Simulation summary

r²SCAN+rVV10 shifted to the HSE06 gap predicts that CaSr2AsN (space group #74) has a calculated absorption onset energy minus bandgap of 0.15 eV, an E_onset (direct absorption, α = 10/μm) of 2.56 eV, a 589 nm absorption coefficient due to k-conserving transitions of 2.6 per μm and an ideal solar cell efficiency for a 0.5 μm thick absorber with direct absorption only of 27.5 %.

r²SCAN + spin-orbit coupling predicts that electrons in the conduction band of TiZrBa2N4 (space group #99) (remark: The undoped crystal's own electrons and holes change the coefficient by 10 μV/K or more up to 10¹⁸ per cm³ at 900 K, and the second set's often at heavier doping and lower temperature too. Those values hang on the gap, and on giving electrons and holes the same relaxation time. r2SCAN usually makes a gap too narrow. HSE06 gives these bands a gap of 1.86 eV) has a (PF/τ)_max (300 K) of 6.8 ×10¹⁰ W/(m K² s), a (PF/τ)_max (600 K) of 13 ×10¹⁰ W/(m K² s) and a (PF/τ)_max (900 K) of 18 ×10¹⁰ W/(m K² s).

r2SCAN predicts that La3CuGa3Ge2 (space group P-62m) has an electron occupation of the 4p subshell per germanium atom of 2.7 and a normalized first moment of the occupied Ge 4p projected density of states about EF of -2.08 eV.

HSE06 gives Mg on the Al site in SnAlSbO6 (space group #163) (remark: further charges may be stable) a (0/-1) charge transition level above the VBM of 0.82 eV and a (0/-1) charge transition level below the CBM of 2.74 eV.

r2SCAN predicts that NiCaC2 (space group #38) has a calcium 3d density of states at the Fermi energy per eV per calcium atom of 0.053, a nickel 3d density of states at the Fermi energy per eV per nickel atom of 0.16 and a carbon 2p density of states at the Fermi energy per eV per carbon atom of 0.047.

r2SCAN gives a defect pair of Mg on the Zn site and Sn on the Zn site in ZnO (zinc oxide) a pairing energy (Mg_Zn⁰ + Sn_Zn⁺² ⇌ (Mg_Zn-Sn_Zn)⁺², isolated defects minus complex) of -0.01 eV and a pairing energy (Mg_Zn⁰ + Sn_Zn⁺¹ ⇌ (Mg_Zn-Sn_Zn)⁺¹, isolated defects minus complex) of -0.03 eV.

r2SCAN gives NpSi (space group #63) a net magnetization of 0.00 μ_B/atom.

r2SCAN gives Nb2VB4 (space group Immm) a density of 6.709 g cm⁻³, an avg. NN distance rNN of 2.012 Å, a cell parameter a of 3.090 Å, a lattice parameter b of 3.229 Å, a lattice constant c of 13.89 Å and a mean distance between the niobium site and the 7 closest atoms of 2.394 Å.

r²SCAN+DMFT at 600 K with a fixed double counting, paramagnetic predicts that Fe2MnV4 (space group #123) (double counting: fixed, bands: r2scan, kelvin: 600) has an energy gap from paramagnetic DMFT of 0.0 eV, a largest persistent on-site moment along one axis in the paramagnetic DMFT solution of 0.89 Bohr magnetons and a largest instantaneous local magnetic moment along one axis from DMFT of 1.90 Bohr magnetons.

AMSET without the carriers' screening of phonons (r²SCAN's bands fitted to HSE06's, with spin-orbit coupling) predicts that CaBi2Se4 (space group R-3m) has an AMSET-calculated hole mobility μh at 600 K of 32 cm²/Vs, a p-type PF_max (AMSET, 600 K) of 1.9 μW/(cm K²), an AMSET-predicted Seebeck coefficient α at nh = 10¹⁹ cm⁻³ and T = 600 K of 207 uV/K, a p-type zT_max at 600 K for an assumed κ_lat of 0.11, a second-best-axis μp at 600 K computed with AMSET of 43 cm²/Vs and an inverse hole lifetime due to polar phonons in the impurity-free crystal at 600 K of 171.9 per ps.

r²SCAN and HSE06 gives MoGd2O6 (space group #121) an elastic stiffness constant C11 of 158 GPa, an elastic stiffness constant C12 of 107 GPa, an elastic stiffness constant C13 of 104 GPa, an elastic stiffness constant C33 of 208 GPa, an elastic stiffness constant C44 of 12.3 GPa and an elastic stiffness constant C66 of 74.7 GPa.

r2SCAN predicts that TiCoAl2 (space group Cmcm) has an imaginary part of the interband dielectric function at 0.5 eV of 34, an imaginary part of the interband dielectric function at 0.75 eV of 46, an imaginary part of the interband dielectric function at 1 eV of 29, an imaginary part of the interband dielectric function at 1.25 eV of 24, an imaginary part of the interband dielectric function at 1.5 eV of 21 and an imaginary part of the interband dielectric function at 2 eV of 18.

r2SCAN gives ZnCa4 (space group #139) (in the unit cell of Sr4Zn) a lowest optical phonon frequency at Γ (imaginary shown as negative) of 47.47 1/cm.

r2SCAN gives SrCu2Te2O6Cl2 (space group #4) (absolute temperature 300 K) a phonon frequency below which 50% of the heat is carried for a grain size of 100 nm of 40 1/cm and a phonon frequency below which 90% of the heat is carried for a grain size of 100 nm of 132 1/cm.

r²SCAN+U predicts that CaVSi2O7 (space group C2) has a K/μ of 2.07, a longitudinal acoustic velocity of 8.67 km s⁻¹, a transverse acoustic velocity of 4.70 km s⁻¹, an average speed of sound of 5.24 km s⁻¹, a θD of 697 K and a minimum phonon thermal conductivity of 2.0 W/(m K).

r2SCAN predicts that ZnIr2Zr (space group #123) has a product of resistivity and electron mean free path along the least favourable axis of 154 ×10⁻¹⁶ Ω m².

r²SCAN's bands fitted to HSE06's (with spin-orbit coupling) predicts that InGeSe3 (space group P-31m) (temperature: 600, bands: hse06, doping: 19) has a HSE06+SOC band gap of the bands used (negative for band overlap) of 1.38 eV.

GW (G0W0@r²SCAN) predicts that FeSn2(BO3)2 (space group C2/m) has a calculated direct gap Eg^dir of 1.22 eV, a calculated E_gap with SO coupling of 1.19 eV, a quasi-particle pole strength at the valence band top of 0.64 and a quasi-particle pole strength at the conduction band bottom of 0.79.

r2SCAN predicts that AlZn6AgBa2 (space group #12) has an imaginary part of the interband dielectric function at 3 eV of 12 and an imaginary part of the interband dielectric function at 5 eV of 3.7.

CAM-B3LYP predicts that PbCsI2Br (space group #62) (r2SCAN+rVV10 optimized structure) has a calculated direct gap Eg^dir of 4.74 eV.

r²SCAN+rVV10 gives InNaK2As2 (space group #72) a nearest-neighbour bond length d(In–As) of 2.72 Å, a nearest-neighbour bond length d(Na–As) of 2.97 Å and a nearest-neighbour bond length d(K–As) of 3.40 Å.

r²SCAN + spin-orbit coupling gives sylvanite (AuAgTe4) (remark: The undoped crystal's own electrons and holes change the coefficient by 10 μV/K or more up to 10²⁰ per cm³ at 300 K, up to 10²⁰ at 600 K and up to 10²⁰ at 900 K, and the second set's often at heavier doping and lower temperature too. Those values, of which some even have their sign reversed, hang on the overlap, and on giving electrons and holes the same relaxation time. r2SCAN can close a real gap. HSE06 gives these bands a gap of 0.05 eV) a S_undoped(300 K) with DOS scattering of -28 uV/K, a S_undoped(600 K) with DOS scattering of -27 uV/K and a S_undoped(900 K) with DOS scattering of -18 uV/K.

r²SCAN+U+rVV10 predicts that TlNiInBr6 (space group P312) has an energy above the hull (EAH) of 41 meV/atom, a density of 5.00 g cm⁻³ and an energy of formation including the spin-orbit interaction of -0.826 eV/atom.

r2SCAN predicts that AgIrSr2C (space group #123) has a strontium 4d density of states at the Fermi energy per eV per strontium atom of 0.41, an iridium 5d density of states at the Fermi energy per eV per iridium atom of 0.30, a silver 4d density of states at the Fermi energy per eV per silver atom of 0.015 and a carbon 2p density of states at the Fermi energy per eV per carbon atom of 0.23.